Calculated properties

Crystal	Space group	Theory	Maximum magnitude of the atomic-sphere moment μ(Mn) [Bohr magnetons]	Maximum magnitude of the atomic-sphere moment μ(Ni) [Bohr magnetons]
Y4Ni3MnO12	P-1	HSE	2.70	1.64